Compound, Symmetry, Functional, Remark, Result
Ru₂NbTiAs₂, P4̄m2, PBEsol, -, cell volume 101.2 Å³; number of formula units Z 1; volume per atom 16.86 Å³
NbRu₂TiO₈, Cmmm, PBEsol, doubtful, volume of the conventional unit cell 257.7 Å³; number of atoms in the cell 24; volume per atom 10.74 Å³
VAgCs₂S₄, Fddd, vdW-DF2, -, unit cell volume (64 atoms) 2157 Å³
In₄BAs₃Sb₂, Cm, r²SCAN, -, unit cell volume 547.5 Å³; number of atoms in the cell 20
AlBAs2, Amm2, PBE+D3(BJ), -, conventional cell volume 499.7 Å³; number of formula units Z 6
MgRb₂I₄, I4/mmm, PBEsol, -, conventional cell volume (Z = 2) 595.5 Å³
Tl₃ScC₃, P6₃/mmc, r²SCAN, -, unit cell volume (Z = 2) 238.8 Å³
Ge, -, PBE, -, volume of the unit cell (8 atoms) 190.9 Å³
Bi₂Te, P3̄m1, r²SCAN, -, volume of the conventional unit cell (Z = 3) 326.2 Å³; volume per atom 36.24 Å³
Pb₁₇Hg₂₄Se₁₁, Amm2, r²SCAN, -, volume of the conventional unit cell 2956 Å³; number of atoms in the cell 104; volume per atom 28.42 Å³
Ni, -, optB88-vdW, -, unit cell volume 43.00 Å³; number of atoms in the cell 4
rutile SnO₂, P4₂/mnm, PBEsol, -, cell volume V (6 atoms) 73.46 Å³
wurtzite CuI, P6₃mc, r²SCAN, -, cell volume V 109.3 Å³; number of formula units Z 2
Tl₂I₃Br, P4/mmm, r2SCAN+rVV10, -, cell volume 480.5 Å³; number of atoms in the cell 12
ScB₃N₄, P6̄m2, rev-vdW-DF2, -, unit-cell volume 86.68 Å³; number of atoms in the cell 8
W₂B, Pbcn, PET-OMat-S (machine-learned potential), -, volume of the unit cell 158.9 Å³; number of atoms in the cell 12; volume per atom 13.24 Å³
SrGe₂I₃Br₃, Cm, rev-vdW-DF2, -, unit cell volume (Z = 2) 636.8 Å³
SnSi9, I-4m2, GFN1-xTB (tight binding), -, unit cell volume 456.5 Å³; number of atoms in the cell 20
ZnMg₃Se₄, I4̄2m, HSEsol, -, unit-cell volume 399.4 Å³; number of atoms in the cell 16
Ag₃AsI₆, R3, r2SCAN+rVV10, -, unit cell volume (hexagonal axes) 1081 Å³; number of atoms in the cell 30
zinc-blende CdTe, F-43m, r²SCAN, -, volume of the unit cell 282.4 Å³; number of atoms in the cell 8
Tm5Ti3N8, R-3m, r²SCAN, -, "cell volume (hexagonal axes, Z = 3) 570.7 Å³"
NaBC, P6₃/mmc, HSE06, -, volume of the unit cell (Z = 2) 56.67 Å³
TaRuHfO₇, Cc, r2SCAN+rVV10, -, volume of the unit cell 466.0 Å³; number of atoms in the cell 40; volume per atom 11.65 Å³